First-principles data

[DFT-LDA] Cd2Se3Zn (I-4m2): unit cell volume = 300.4 Å³, number of formula units Z = 2